Calculated properties

DFT-r2SCAN gives Ca5 Rh9 Si4 (space group P-6m2) an energy of formation of -0.81 eV/atom.
DFT-PBEsol gives GaAl3N2As2 (space group P-4m2) an energy of formation of -0.45 eV/atom.
SCAN gives Al1 P1 Se4 (space group I-4) a mean electron mass of 0.64 m_e.
DFT-PBEsol gives Ga1 N2 Sc1 (space group R-3m) (at the lattice parameters of ScInN$_{2}$) a hole mass (harmonic mean over directions) of 0.589 m_e.